Calculated properties

According to r²SCAN, Sc4As3Te [Cmmm] has a phonon contribution to the Helmholtz free energy (T = 50 K) of 32 meV/atom, a phonon contribution to the Helmholtz free energy (T = 100 K) of 29 meV/atom, a phonon contribution to the Helmholtz free energy (T = 200 K) of 12 meV/atom, a phonon contribution to the Helmholtz free energy (T = 298 K) of -17 meV/atom, a phonon contribution to the Helmholtz free energy (T = 600 K) of -146 meV/atom and a phonon contribution to the Helmholtz free energy (T = 1000 K) of -376 meV/atom.
According to r2SCAN+rVV10, AlYSe3 [Cmc2_1, #36] has a phonon contribution to the Helmholtz free energy (T = 50 K) of 31 meV/atom, a phonon contribution to the Helmholtz free energy (T = 100 K) of 26 meV/atom, a phonon contribution to the Helmholtz free energy (T = 200 K) of 6 meV/atom, a phonon contribution to the Helmholtz free energy (T = 298 K) of -26 meV/atom, a phonon contribution to the Helmholtz free energy (T = 600 K) of -165 meV/atom and a phonon contribution to the Helmholtz free energy (T = 1000 K) of -409 meV/atom.
According to r²SCAN, Ti3SiO [Cmcm, #63] has a phonon contribution to the Helmholtz free energy (T = 50 K) of 57 meV/atom, a phonon contribution to the Helmholtz free energy (T = 100 K) of 56 meV/atom, a phonon contribution to the Helmholtz free energy (T = 200 K) of 49 meV/atom, a phonon contribution to the Helmholtz free energy (T = 298 K) of 33 meV/atom, a phonon contribution to the Helmholtz free energy (T = 600 K) of -54 meV/atom and a phonon contribution to the Helmholtz free energy (T = 1000 K) of -226 meV/atom.
At the r²SCAN level, Ir2Cs3H9 [P6_3/mmc, #194] shows a phonon contribution to the Helmholtz free energy (T = 50 K) of 137 meV/atom, a phonon contribution to the Helmholtz free energy (T = 100 K) of 132 meV/atom, a phonon contribution to the Helmholtz free energy (T = 200 K) of 117 meV/atom, a phonon contribution to the Helmholtz free energy (T = 298 K) of 97 meV/atom, a phonon contribution to the Helmholtz free energy (T = 600 K) of 10 meV/atom and a phonon contribution to the Helmholtz free energy (T = 1000 K) of -150 meV/atom.
At the r2SCAN+U level, In2AlCrO6 [R3] shows a phonon contribution to the Helmholtz free energy (T = 50 K) of 72 meV/atom, a phonon contribution to the Helmholtz free energy (T = 100 K) of 71 meV/atom, a phonon contribution to the Helmholtz free energy (T = 200 K) of 64 meV/atom, a phonon contribution to the Helmholtz free energy (T = 298 K) of 51 meV/atom, a phonon contribution to the Helmholtz free energy (T = 600 K) of -25 meV/atom and a phonon contribution to the Helmholtz free energy (T = 1000 K) of -182 meV/atom.
According to r²SCAN, Cu2BeGeS4 [I-42m] has a phonon contribution to the Helmholtz free energy (T = 50 K) of 47 meV/atom, a phonon contribution to the Helmholtz free energy (T = 100 K) of 44 meV/atom, a phonon contribution to the Helmholtz free energy (T = 200 K) of 31 meV/atom, a phonon contribution to the Helmholtz free energy (T = 298 K) of 9 meV/atom, a phonon contribution to the Helmholtz free energy (T = 600 K) of -100 meV/atom and a phonon contribution to the Helmholtz free energy (T = 1000 K) of -303 meV/atom.
According to r²SCAN, GaIn3N4 [Cm, #8] has a phonon contribution to the Helmholtz free energy (T = 50 K) of 65 meV/atom, a phonon contribution to the Helmholtz free energy (T = 100 K) of 63 meV/atom, a phonon contribution to the Helmholtz free energy (T = 200 K) of 52 meV/atom, a phonon contribution to the Helmholtz free energy (T = 298 K) of 34 meV/atom, a phonon contribution to the Helmholtz free energy (T = 600 K) of -57 meV/atom and a phonon contribution to the Helmholtz free energy (T = 1000 K) of -233 meV/atom.
At the r2SCAN+U level, wurtzite manganese monoxide shows a phonon contribution to the Helmholtz free energy (T = 50 K) of 54 meV/atom, a phonon contribution to the Helmholtz free energy (T = 100 K) of 52 meV/atom, a phonon contribution to the Helmholtz free energy (T = 200 K) of 40 meV/atom, a phonon contribution to the Helmholtz free energy (T = 298 K) of 19 meV/atom, a phonon contribution to the Helmholtz free energy (T = 600 K) of -82 meV/atom and a phonon contribution to the Helmholtz free energy (T = 1000 K) of -273 meV/atom.
According to r²SCAN, potassium calcium carbonate fluoride [P-6m2, #187] has a phonon contribution to the Helmholtz free energy (T = 50 K) of 80 meV/atom, a phonon contribution to the Helmholtz free energy (T = 100 K) of 78 meV/atom, a phonon contribution to the Helmholtz free energy (T = 200 K) of 65 meV/atom, a phonon contribution to the Helmholtz free energy (T = 298 K) of 45 meV/atom, a phonon contribution to the Helmholtz free energy (T = 600 K) of -52 meV/atom and a phonon contribution to the Helmholtz free energy (T = 1000 K) of -233 meV/atom.